Sc-Pd-Zn compound ScPd5Zn2 (I4/mmm, #139) / DFT (r2SCAN) / magnitude of CQ(Zn): 6.05 MHz / highest Zn NQR frequency: 1.82 MHz
AlSHSe (Cm, #8) / r²SCAN+rVV10 / magnitude of CQ(S): 25.1 MHz / highest S NQR frequency: 14.3 MHz
Rb2KAlP2 (rubidium potassium aluminum phosphide) (Ibam, #72) / r²SCAN+rVV10 / magnitude of CQ(K): 6.77 MHz / highest K NQR frequency: 3.42 MHz / Vzz at the Al nucleus: -0.32 ×10²¹ V/m² / EFG asymmetry parameter η at the Al site: 0.66 / magnitude of CQ(Al): 1.14 MHz / highest Al NQR frequency: 0.319 MHz
Sr2Cu3O2Se2 (I4/mmm) / DFT (r2SCAN) / magnitude of CQ(O): 6.60 MHz / highest O NQR frequency: 1.93 MHz / Vzz at the Se nucleus: 3.78 ×10²¹ V/m² / EFG asymmetry parameter η at the Se site: 0.02
BiNiSc2O6 (bismuth nickel scandium oxide) (R3, #146) / r²SCAN+U / magnitude of CQ(Ni): 1.47 MHz / highest Ni NQR frequency: 0.737 MHz
ordered Rb0.25K0.5Na0.25Cl (Cmcm, #63) / r²SCAN+rVV10 / magnitude of CQ(K): 1.30 MHz / highest K NQR frequency: 0.654 MHz / Vzz at the Na nucleus: 0.41 ×10²¹ V/m² / EFG asymmetry parameter η at the Na site: 0.44 / magnitude of CQ(Na): 1.03 MHz / highest Na NQR frequency: 0.532 MHz
Mg3BiSb (magnesium bismuth antimonide) (P3m1, #156) / r²SCAN+rVV10 / magnitude of CQ(Sb): 27.8 MHz / highest Sb NQR frequency: 8.33 MHz
zirconium disulfide (P63/mmc, #194) / r²SCAN+rVV10 / magnitude of CQ(S): 0.085 MHz / highest S NQR frequency: 0.043 MHz
Nb-Pt-Ga compound NbPt9Ga2 (P4/mmm, #123) / DFT (r2SCAN) / magnitude of CQ(Ga): 2.08 MHz / highest Ga NQR frequency: 1.04 MHz
KLa(SO4)2·H2O (P3221, #154) / DFT (r2SCAN) / magnitude of CQ(La): 21.1 MHz / highest La NQR frequency: 4.04 MHz / Vzz at the H nucleus: 4.14 ×10²¹ V/m² / EFG asymmetry parameter η at the H site: 0.12 / magnitude of CQ(H): 0.286 MHz / highest H NQR frequency: 0.223 MHz
LaTiNbGe2 (lanthanum titanium niobium germanide) (I-4m2, #119) / DFT (r2SCAN) / magnitude of CQ(Ti): 11.7 MHz / highest Ti NQR frequency: 2.49 MHz / Vzz at the Nb nucleus: -0.98 ×10²¹ V/m² / EFG asymmetry parameter η at the Nb site: 0.37 / magnitude of CQ(Nb): 7.61 MHz / highest Nb NQR frequency: 1.25 MHz
MnZr2TiS6 (manganese zirconium titanium sulfide) (R3, #146) / DFT (r2SCAN) / magnitude of CQ(Ti): 22.9 MHz / highest Ti NQR frequency: 4.84 MHz
Zr-Ni-Bi compound Zr4NiBi2 (I4/mcm, #140) / DFT (r2SCAN) / magnitude of CQ(Ni): 18.7 MHz / highest Ni NQR frequency: 9.34 MHz / Vzz at the Bi nucleus: -6.79 ×10²¹ V/m² / EFG asymmetry parameter η at the Bi site: 0.09 / magnitude of CQ(Bi): 69.3 MHz / highest Bi NQR frequency: 11.5 MHz
C14H18ClNO3 (P-1) / r²SCAN+rVV10 / magnitude of CQ(Cl): 68.1 MHz / highest Cl NQR frequency: 34.1 MHz
Sr2Pt4ZnGe3 (strontium platinum zinc germanide) (P-4m2, #115) / DFT (r2SCAN) / magnitude of CQ(Zn): 9.31 MHz / highest Zn NQR frequency: 2.79 MHz
Sc2Na3SbTe6 (C2/m, #12) / r²SCAN+rVV10 / magnitude of CQ(Sb): 40.0 MHz / highest Sb NQR frequency: 12.0 MHz